Cd1 F6 Rb2 Zn1 (Fm-3m, No. 225) by HSE06 -> volume of the unit cell 634.0 Å³, number of formula units Z 4
Ba4 Sb1 Sc1 Se10 Y2 (Cm, No. 8) by PET-OMat-S (machine-learned potential) -> unit cell volume (Z = 2) 1113 Å³
Ac1 K3 La2 Te6 (C2/m, No. 12) by r2SCAN+rVV10 -> unit cell volume 940.1 Å³, number of formula units Z 2, volume per atom 39.17 Å³
Heusler Co2FeIn (Fm-3m, No. 225) by SevenNet-0 (machine-learned potential) -> conventional cell volume (16 atoms) 212.5 Å³
Ba6Cu2Sn7 (C2/m) by r2SCAN -> unit cell volume 1009 Å³, number of atoms in the cell 30
Al1 Ni16 Si6 Sm6 (Fm-3m, No. 225) by r2SCAN -> unit cell volume 1667 Å³, number of formula units Z 4
Fe3 Mn3 Ni2 Zr4 (Amm2, No. 38) by r2SCAN -> cell volume V 367.4 Å³, number of atoms in the cell 24
Cd1 Te1 (P6422, No. 181) by PBEsol -> cell volume V 182.3 Å³, number of atoms in the cell 6, volume per atom 30.38 Å³
Co3 Fe2 Pr1 Si3 (Cmcm, No. 63) by PBE -> volume of the conventional unit cell 507.6 Å³, number of atoms in the cell 36, volume per atom 14.10 Å³
Pt1 Se2 (P-3m1, No. 164) by vdW-DF-cx -> unit-cell volume (Z = 1) 60.00 Å³
wurtzite BeSe (P63mc) by r2SCAN -> unit cell volume 68.88 Å³, number of formula units Z 2
Co1 Mn2 Na1 O6 (C2/m, No. 12) by PBE+U -> volume of the conventional unit cell (Z = 2) 245.2 Å³
CuAl5 (Amm2) by EAM (force field) (remark: doubtful: it relaxed to a cell whose proportions differ from the given one's by over 8%) -> unit cell volume 194.2 Å³, number of atoms in the cell 12, volume per atom 16.18 Å³
Nb3 Ru2 Si4 Ta1 (Cm, No. 8) by PET-OMat-S (machine-learned potential) -> conventional cell volume 306.2 Å³, number of formula units Z 2
Sb2 Sn3 Te1 (Fddd, No. 70) by r2SCAN+rVV10 -> unit cell volume (96 atoms) 2802 Å³
Ba2 Ca1 O10 Si2 Sr3 (Cmmm, No. 65) by HSE06 -> unit cell volume (72 atoms) 1049 Å³, volume per atom 14.57 Å³
RuIr2O7 (P21/c) by r2SCAN+rVV10 -> unit cell volume 440.0 Å³, number of atoms in the cell 40, volume per atom 11.00 Å³
As1 Ca1 Mg2 P1 (P3m1, No. 156) by r2SCAN -> volume of the conventional unit cell (Z = 1) 112.0 Å³
As3 Ga3 In2 Sb2 (Imm2, No. 44) by r2SCAN -> cell volume (20 atoms) 547.7 Å³, volume per atom 27.38 Å³
Mn7Ni (Pmmm) by PBEsol (remark: doubtful) -> volume of the conventional unit cell 84.33 Å³, number of formula units Z 1, volume per atom 10.54 Å³
Bi2 K3 Tb1 Te6 (C2/m, No. 12) by r2SCAN+rVV10 -> unit cell volume (24 atoms) 863.8 Å³, volume per atom 35.99 Å³
ScTe2 (Immm) by r2SCAN+rVV10 -> cell volume V (12 atoms) 324.0 Å³
La2NSeF (I-4m2) by r2SCAN -> conventional cell volume (10 atoms) 210.1 Å³
Bi3 Sb1 Sc5 Te1 (Cm, No. 8) by PBEsol -> unit cell volume (Z = 2) 508.9 Å³
Ca1 Cu2 S2 (P-3m1, No. 164) by r2SCAN -> unit-cell volume 85.47 Å³, number of atoms in the cell 5
Hg4PaI5 (I4/m) by r2SCAN+rVV10 -> unit-cell volume 800.6 Å³, number of formula units Z 2
Eu1 Mg2 Sb2 (P-3m1, No. 164) by r2SCAN -> unit cell volume 147.6 Å³, number of atoms in the cell 5
LaY (P-6m2) by PBEsol -> conventional cell volume 65.58 Å³, number of formula units Z 1
Al1 Ge1 Ru2 (P4/mmm, No. 123) by PBEsol -> unit cell volume (4 atoms) 52.79 Å³, volume per atom 13.20 Å³
Na2SrSiSe4 (I-42m) by HSE06 -> volume of the unit cell (16 atoms) 434.9 Å³, volume per atom 27.18 Å³
Cu1 O1 Rb1 (Cmcm, No. 63) by HSE12s -> unit cell volume 289.0 Å³, number of formula units Z 4
Ti3MoIr2 (Cmmm) by mBEEF -> conventional cell volume 176.5 Å³, number of atoms in the cell 12